## Ag1 C12 in P6/mmm
rev-vdW-DF2 results
cell volume (13 atoms): 153.2 Å³